Calculated properties

optB86b-vdW predicts that aluminum chloride oxide (AlOCl) in #59 has a conventional cell volume (Z = 2) of 89.82 Å³.
r2SCAN+U predicts that Sr2FeHfO6 in P4/mmm has a conventional cell volume of 127.7 Å³ and a number of atoms in the cell of 10.
DFT-PBEsol predicts that Ir₂W in #12 has a conventional cell volume (Z = 4) of 174.1 Å³ and a volume per atom of 14.51 Å³.
AM05 predicts that Nb₂LaKO₆ in #123 has a conventional cell volume of 130.4 Å³ and a number of atoms in the cell of 10.